Computed values

DFT (r2SCAN) predicts that Sc2HfIr [Cmcm] has a density of states at the Fermi level of 0.79 per eV per atom.
r2SCAN+rVV10 gives InSe3Si [P-31m] an In-site Vzz of -1.72 ×10²¹ V/m², an indium electric field gradient (EFG) asymmetry parameter of 0.00, a size of the In NMR quadrupolar coupling CQ of 32.1 MHz, a highest ν_NQR(In) of 5.35 MHz, a Si-site Vzz of -3.52 ×10²¹ V/m² and a silicon electric field gradient (EFG) asymmetry parameter of 0.00.
DFT (r2SCAN) gives Au2Pd3V [C2/m] an average QTAIM atomic volume of V of 10.6 Å3, an average QTAIM atomic volume of Pd of 16.0 Å3 and an average QTAIM atomic volume of Au of 17.7 Å3.
r2SCAN + SOC predicts that Fe4SbZr [F-43m] has a m_orb(Zr) for M ∥ a of -0.018 Bohr magnetons, a m_orb(Fe) for M ∥ a of 0.051 Bohr magnetons and a m_orb(Sb) for M ∥ a of -0.006 Bohr magnetons.
DFT (r2SCAN) predicts that AgCuY4 [P4/mmm] has a total magnetic moment per atom of 0.0 Bohr magnetons per atom.
PET-OMAD-S (machine-learned potential) predicts that PbSe2Zn [Cm] has a minimum optical phonon frequency ω_min at the Γ point (imaginary modes negative) of 32.10 1/cm.
r2SCAN+rVV10 with HSE06 band edges gives NiB (110) on Zr3GeO8 (103) (remark: this method failed a lab check: a barrier's change between two metals on one substrate) an n-SBH of 1.89 eV and a p-SBH of 3.83 eV.
r2SCAN+rVV10 predicts that Rh (111)/ZrSe3 monolayer (remark: the sheet didn't stay whole) has an unrelaxed work of adhesion of 2.11 J m⁻², a height of the monolayer above the substrate surface of 2.25 angstrom, a work function Φ of the contact of 5.24 eV and a vacuum level shift on adding the 2D layer of -0.282 eV.
DFT (r2SCAN) predicts that SiSr2Zn7 [P-4m2] has a ⟨q_Bader⟩(Sr) of 1.36 e, a ⟨q_Bader⟩(Zn) of -0.31 e and a ⟨q_Bader⟩(Si) of -0.59 e.
DFT (r2SCAN) gives P2Sc3 [Pnma] a ħω_p,a of 1.4 eV, a plasma frequency along the b axis of 2.8 eV and a Drude plasma energy ħω_p in the c direction of 1.4 eV.
DFT (r2SCAN) predicts that O12Rh2Y5 [C2/m] has a Rh-site Vzz of 6.75 ×10²¹ V/m² and a rhodium electric field gradient (EFG) asymmetry parameter of 0.17.
hybrid DFT (HSE06) gives Se substituting for Te in SnTe2 [C2/m] (1 in 16) an electronic density of states near the Fermi level (within about 0.4 eV) of 0.493 states/eV per atom.